Calculated properties

With r²SCAN, we obtain for NbTa2O7F (Cmmm, No. 65) a field gradient Vzz (Ta) of -42.5 ×10²¹ V/m², a field gradient's asymmetry (Ta) of 0.83, a quadrupole coupling size (Ta) of 3255 MHz, a highest NQR line (Ta) of 646 MHz, a field gradient Vzz (Nb) of 17.6 ×10²¹ V/m² and a field gradient's asymmetry (Nb) of 0.70.
With r2SCAN+U, we obtain for V3NiO8 (C2, No. 5) a field gradient Vzz (Ni) of -5.07 ×10²¹ V/m², a field gradient's asymmetry (Ni) of 0.85, a quadrupole coupling size (Ni) of 19.9 MHz and a highest NQR line (Ni) of 11.1 MHz.
With r²SCAN, we obtain for Mg2AcEu (P4/mmm, No. 123) a field gradient Vzz (Eu) of 0.61 ×10²¹ V/m², a field gradient's asymmetry (Eu) of 0.00, a quadrupole coupling size (Eu) of 13.4 MHz, a highest NQR line (Eu) of 4.03 MHz, a field gradient Vzz (Ac) of -0.91 ×10²¹ V/m² and a field gradient's asymmetry (Ac) of 0.00.
With r2SCAN+rVV10, we obtain for MgCe3K3S8 (R-3m, No. 166) a field gradient Vzz (K) of -1.74 ×10²¹ V/m², a field gradient's asymmetry (K) of 0.40, a quadrupole coupling size (K) of 2.54 MHz, a highest NQR line (K) of 1.30 MHz, a field gradient Vzz (Mg) of 0.20 ×10²¹ V/m² and a field gradient's asymmetry (Mg) of 0.00.
Calculations on C18H18N2O (P-1, No. 2) with r2SCAN+rVV10 yield a field gradient Vzz (O) of 17.4 ×10²¹ V/m², a field gradient's asymmetry (O) of 0.69, a quadrupole coupling size (O) of 10.8 MHz and a highest NQR line (O) of 3.01 MHz.
Calculations on Ca3Au4Zn4 (Immm) with r²SCAN yield a field gradient Vzz (Zn) of -2.99 ×10²¹ V/m², a field gradient's asymmetry (Zn) of 0.52, a quadrupole coupling size (Zn) of 8.81 MHz and a highest NQR line (Zn) of 2.52 MHz.
Calculations on FeBa2SbSe5 (Pnma, No. 62) with r2SCAN+rVV10 yield a field gradient Vzz (Sb) of -17.6 ×10²¹ V/m², a field gradient's asymmetry (Sb) of 0.29, a quadrupole coupling size (Sb) of 231 MHz and a highest NQR line (Sb) of 68.3 MHz.
With r²SCAN, we obtain for InPdMg3 (C2/m, No. 12) a field gradient Vzz (Pd) of 2.27 ×10²¹ V/m², a field gradient's asymmetry (Pd) of 0.49, a quadrupole coupling size (Pd) of 36.3 MHz, a highest NQR line (Pd) of 10.4 MHz, a field gradient Vzz (In) of 4.03 ×10²¹ V/m² and a field gradient's asymmetry (In) of 0.90.
Calculations on TiAg2O3 (C2/c, No. 15) with r²SCAN yield a field gradient Vzz (Ti) of -1.53 ×10²¹ V/m², a field gradient's asymmetry (Ti) of 0.90, a quadrupole coupling size (Ti) of 9.14 MHz and a highest NQR line (Ti) of 1.79 MHz.
With r2SCAN+rVV10, we obtain for ordered Cd0.75Zn0.25Br2 (R-3m, No. 166) a field gradient Vzz (Cd) of 1.60 ×10²¹ V/m², a field gradient's asymmetry (Cd) of 0.16, a field gradient Vzz (Zn) of 0.123 ×10²¹ V/m², a field gradient's asymmetry (Zn) of 0.00, a quadrupole coupling size (Zn) of 0.362 MHz and a highest NQR line (Zn) of 0.109 MHz.
Calculations on Pt6NbLi (P4/mmm, No. 123) with r²SCAN yield a field gradient Vzz (Li) of 0.04 ×10²¹ V/m², a field gradient's asymmetry (Li) of 0.00, a quadrupole coupling size (Li) of 0.043 MHz, a highest NQR line (Li) of 0.022 MHz, a field gradient Vzz (Nb) of -0.51 ×10²¹ V/m² and a field gradient's asymmetry (Nb) of 0.00.
Calculations on GaHfMg (P6_3/mmc, No. 194) with r²SCAN yield a field gradient Vzz (Mg) of 1.40 ×10²¹ V/m², a field gradient's asymmetry (Mg) of 0.00, a quadrupole coupling size (Mg) of 6.76 MHz, a highest NQR line (Mg) of 2.03 MHz, a field gradient Vzz (Hf) of -32.4 ×10²¹ V/m² and a field gradient's asymmetry (Hf) of 0.00.
With r²SCAN, we obtain for NbPtAu (Cmcm) a field gradient Vzz (Nb) of -4.31 ×10²¹ V/m², a field gradient's asymmetry (Nb) of 0.53, a quadrupole coupling size (Nb) of 33.4 MHz and a highest NQR line (Nb) of 5.43 MHz.
Calculations on Bi6PdRh (C2/m, No. 12) with r2SCAN+rVV10 yield a field gradient Vzz (Rh) of 0.93 ×10²¹ V/m², a field gradient's asymmetry (Rh) of 0.81, a field gradient Vzz (Pd) of -0.58 ×10²¹ V/m², a field gradient's asymmetry (Pd) of 0.81, a quadrupole coupling size (Pd) of 9.22 MHz and a highest NQR line (Pd) of 2.52 MHz.
Calculations on AgCu4Ca2Ge3 (P-4m2, No. 115) with r²SCAN yield a field gradient Vzz (Ca) of 0.82 ×10²¹ V/m², a field gradient's asymmetry (Ca) of 0.18, a quadrupole coupling size (Ca) of 0.804 MHz, a highest NQR line (Ca) of 0.172 MHz, a field gradient Vzz (Ag) of 8.05 ×10²¹ V/m² and a field gradient's asymmetry (Ag) of 0.00.
With r2SCAN+rVV10, we obtain for HgPbCl4 (C2/c, No. 15) a field gradient Vzz (Pb) of 3.99 ×10²¹ V/m² and a field gradient's asymmetry (Pb) of 0.88.
With r2SCAN+rVV10, we obtain for Bi2La6AsSe3 (C2/m, No. 12) a field gradient Vzz (Bi) of 2.81 ×10²¹ V/m², a field gradient's asymmetry (Bi) of 0.33, a quadrupole coupling size (Bi) of 28.7 MHz, a highest NQR line (Bi) of 4.74 MHz, a field gradient Vzz (As) of 1.33 ×10²¹ V/m² and a field gradient's asymmetry (As) of 0.25.
Calculations on Li6OCl4 (R-3c) with r²SCAN yield a field gradient Vzz (Li) of -0.31 ×10²¹ V/m², a field gradient's asymmetry (Li) of 0.22, a quadrupole coupling size (Li) of 0.303 MHz, a highest NQR line (Li) of 0.153 MHz, a field gradient Vzz (O) of -1.90 ×10²¹ V/m² and a field gradient's asymmetry (O) of 0.00.
Calculations on VSe2 (Fmm2) with r2SCAN+rVV10 yield a field gradient Vzz (V) of -5.49 ×10²¹ V/m², a field gradient's asymmetry (V) of 0.02, a quadrupole coupling size (V) of 6.90 MHz, a highest NQR line (V) of 1.48 MHz, a field gradient Vzz (Se) of -9.88 ×10²¹ V/m² and a field gradient's asymmetry (Se) of 0.02.
With r²SCAN, we obtain for RhK2O3 (P6_3/mcm, No. 193) a field gradient Vzz (K) of 1.92 ×10²¹ V/m², a field gradient's asymmetry (K) of 0.00, a quadrupole coupling size (K) of 2.79 MHz, a highest NQR line (K) of 1.40 MHz, a field gradient Vzz (Rh) of -13.2 ×10²¹ V/m² and a field gradient's asymmetry (Rh) of 0.00.
Calculations on RuCoScP2 (I-4m2, No. 119) with r²SCAN yield a field gradient Vzz (Sc) of -1.17 ×10²¹ V/m², a field gradient's asymmetry (Sc) of 0.00, a quadrupole coupling size (Sc) of 6.21 MHz, a highest NQR line (Sc) of 1.33 MHz, a field gradient Vzz (Co) of -1.80 ×10²¹ V/m² and a field gradient's asymmetry (Co) of 0.00.
Calculations on Rh4Sc3As4 (Immm, No. 71) with r²SCAN yield a field gradient Vzz (Rh) of 3.94 ×10²¹ V/m² and a field gradient's asymmetry (Rh) of 0.80.
Calculations on ScZrZn4 (Immm) with r²SCAN yield a field gradient Vzz (Sc) of -4.56 ×10²¹ V/m², a field gradient's asymmetry (Sc) of 0.23, a quadrupole coupling size (Sc) of 24.3 MHz, a highest NQR line (Sc) of 5.17 MHz, a field gradient Vzz (Zr) of -5.72 ×10²¹ V/m² and a field gradient's asymmetry (Zr) of 0.24.
With r2SCAN+rVV10, we obtain for La6Ge2BiTe3 (C2/m, No. 12) a field gradient Vzz (Ge) of 1.17 ×10²¹ V/m², a field gradient's asymmetry (Ge) of 0.17, a quadrupole coupling size (Ge) of 5.57 MHz, a highest NQR line (Ge) of 0.926 MHz, a field gradient Vzz (Bi) of 5.84 ×10²¹ V/m² and a field gradient's asymmetry (Bi) of 0.29.